Computed values

Within r2SCAN+rVV10, C24H20I8N2 (space group P-1, no. 2) is found to have a computed Eg of 1.52 eV.